Crystal  Symmetry  Theory  Formation energy [eV/atom]
LaSrON  R3m  r2SCAN meta-GGA  -2.23